1. hexagonal W3Te4Se2 (P-6m2): r²SCAN+rVV10 cell volume V (Z = 1) 222.0 Å³
2. trigonal CsSnPBr6 (P312): PBEsol unit cell volume (Z = 1) 353.3 Å³
3. tetragonal NbMo2 (I4/mmm): optPBE-vdW conventional cell volume (6 atoms) 99.54 Å³, volume per atom 16.59 Å³
4. PdSi (P213): r2SCAN unit cell volume (Z = 4) 113.4 Å³
5. SrMgZr7O16 (P1): LDA unit-cell volume 301.8 Å³, number of formula units Z 1, volume per atom 12.07 Å³
6. tetragonal MgTaNi14 (P4/mmm): r2SCAN volume of the conventional unit cell 179.2 Å³, number of atoms in the cell 16
7. In4NP2As (P3m1): PBEsol cell volume V 187.2 Å³, number of formula units Z 1, volume per atom 23.40 Å³
8. orthorhombic cadmium uranate (CdUO4) (Cmmm): r²SCANh volume of the unit cell (12 atoms) 169.4 Å³